DFT results

BeCdSi2P4 [I-4], Cr incorporated on the Cd sublattice (Cr_Cd)
functional: r2SCAN with HSE06 band edges
emission linewidth at 300 K for electron capture by the +1 charge state: 0.22 eV

CuAu-ordered GaSb0.5As0.5 [P-4m2], missing Ga atom (v_Ga)
functional: r2SCAN+rVV10 with HSE06 band edges
remark: further charges may be stable
300 K emission peak width (FWHM) for capture of a VBM hole by the -2 charge state: 0.21 eV